First-principles data

* NbVSe$_5$ (C2, no. 5): GGA-PBEsol D$_{calc}$ 6.065 g/cm³, nearest-neighbor distance averaged over all atoms 2.409 angstrom, cell length a 15.05 angstrom, unit-cell parameter b 6.300 angstrom, lattice parameter c 6.413 angstrom, lattice parameter β (conventional cell) 103.9 degrees
* Pd5As3 (C2/c): r2SCAN+rVV10 D$_{calc}$ 9.67 g/cm³, cohesive energy E$_c$ 4.22 eV atom⁻¹, DOS(E$_F$) 0.45 per eV per atom
* As$_{13}$Se$_{21}$Te$_{66}$ glass: r2SCAN+rVV10 material density 5.395 g/cm³, average number of nearest neighbors per atom 2.290, avg. bond length 2.691 angstrom, formation energy relative to the pure elements 0.087 eV atom⁻¹
* PtPdGe$_2$ (Pmn2$_1$, no. 31): r²SCAN D$_{calc}$ 11.39 g/cm³, nearest-neighbor distance averaged over all atoms 2.486 angstrom, cell length a 3.655 angstrom, unit-cell parameter b 5.762 angstrom, lattice parameter c 6.188 angstrom, mean bond length at the Pt site for 10-fold coordination 2.743 angstrom
* Fe3PtSb8 (P2/m): r²SCAN D$_{calc}$ 8.52 g/cm³
* Pd$_5$TlTe (P4/mmm, no. 123): r2SCAN+rVV10 D$_{calc}$ 11.56 g/cm³, cohesive energy E$_c$ 4.07 eV atom⁻¹, DOS(E$_F$) 0.435 per eV per atom
* La$_3$CO$_2$ (P-3m1, no. 164): r²SCAN D$_{calc}$ 6.83 g/cm³, signed distance to the hull of all other phases (positive above) 37 meV/atom, cohesive energy E$_c$ 6.31 eV atom⁻¹, DOS(E$_F$) 0.24 per eV per atom
* NaAlTe$_2$ (Ibam, no. 72): r²SCAN D$_{calc}$ 4.26 g/cm³, cohesive energy E$_c$ 3.13 eV atom⁻¹
* LuYO$_2$S (P3m1, no. 156): r²SCAN D$_{calc}$ 6.85 g/cm³, signed distance to the hull of all other phases (positive above) 4 meV/atom, cohesive energy E$_c$ 6.90 eV atom⁻¹
* MgCd$_2$TeSe$_2$ (I-4m2, no. 119): r2SCAN+rVV10 D$_{calc}$ 5.02 g/cm³, signed distance to the hull of all other phases (positive above) 24 meV/atom, cohesive energy E$_c$ 2.95 eV atom⁻¹
* K$_2$BeSiS$_4$ (Fddd, no. 70): r²SCAN D$_{calc}$ 2.07 g/cm³, signed distance to the hull of all other phases (positive above) 6 meV/atom, cohesive energy E$_c$ 4.03 eV atom⁻¹
* Re4MnC3 (P-6m2): r²SCAN D$_{calc}$ 16.01 g/cm³, signed distance to the hull of all other phases (positive above) 90 meV/atom, cohesive energy E$_c$ 7.02 eV atom⁻¹, DOS(E$_F$) 0.27 per eV per atom
* CrU2N3 (Immm): r²SCAN D$_{calc}$ 12.2 g/cm³
* MgZn$_2$Be$_3$Te$_6$ (C2, no. 5): r2SCAN+rVV10 D$_{calc}$ 5.07 g/cm³, signed distance to the hull of all other phases (positive above) 22 meV/atom, cohesive energy E$_c$ 3.21 eV atom⁻¹
* ScRh (P4/mmm): r²SCAN D$_{calc}$ 7.420 g/cm³, nearest-neighbor distance averaged over all atoms 2.780 angstrom, cell length a 3.210 angstrom, lattice parameter c 3.211 angstrom, average distance from the Sc site to its 12 nearest neighbors 2.924 angstrom
* Zr$_4$S$_5$ (C2/m, no. 12): r²SCAN D$_{calc}$ 4.94 g/cm³, signed distance to the hull of all other phases (positive above) 87 meV/atom, cohesive energy E$_c$ 5.95 eV atom⁻¹, DOS(E$_F$) 0.25 per eV per atom
* Rb$_2$MgI$_4$ (P2$_1$/m, no. 11): r2SCAN+rVV10 D$_{calc}$ 3.76 g/cm³, signed distance to the hull of all other phases (positive above) 8 meV/atom, cohesive energy E$_c$ 2.81 eV atom⁻¹
* Cs$_2$Ba$_3$W$_3$Re$_2$O$_{20}$ (I4$_1$/a, no. 88): r²SCAN D$_{calc}$ 5.81 g/cm³, signed distance to the hull of all other phases (positive above) 19 meV/atom, cohesive energy E$_c$ 5.97 eV atom⁻¹
* Na3BO3 (P21/c): r²SCAN D$_{calc}$ 2.54 g/cm³, signed distance to the hull of all other phases (positive above) -73 meV/atom, cohesive energy E$_c$ 4.70 eV atom⁻¹
* SnHgSe$_2$ (Pmmn, no. 59): r2SCAN+rVV10 D$_{calc}$ 7.062 g/cm³, nearest-neighbor distance averaged over all atoms 2.712 angstrom, cell length a 4.289 angstrom, unit-cell parameter b 4.355 angstrom, lattice parameter c 12.02 angstrom, average distance from the Hg site to its 4 nearest neighbors 2.775 angstrom
* Cd$_3$MgS$_2$Te$_2$ (R3m, no. 160): r²SCAN D$_{calc}$ 4.778 g/cm³, nearest-neighbor distance averaged over all atoms 2.588 angstrom, cell length a 4.373 angstrom, lattice parameter c 42.86 angstrom, average distance from the Mg site to its 4 nearest neighbors 2.664 angstrom
* Y$_4$Sn$_5$Ge (C2/m, no. 12): r²SCAN D$_{calc}$ 6.395 g/cm³, nearest-neighbor distance averaged over all atoms 2.998 angstrom, cell length a 8.367 angstrom, unit-cell parameter b 8.774 angstrom, lattice parameter c 8.311 angstrom, lattice parameter β (conventional cell) 119.6 degrees
* tellurium(VI) oxide (R-3c, no. 167): r2SCAN+rVV10 D$_{calc}$ 6.42 g/cm³, signed distance to the hull of all other phases (positive above) -74 meV/atom, cohesive energy E$_c$ 3.78 eV atom⁻¹ [experiment: density 5.08 g/cm³ (288 to 298 K)]
* SiP$_2$N$_4$S (P2$_1$, no. 4): r2SCAN+rVV10 D$_{calc}$ 2.88 g/cm³, signed distance to the hull of all other phases (positive above) 41 meV/atom, cohesive energy E$_c$ 4.91 eV atom⁻¹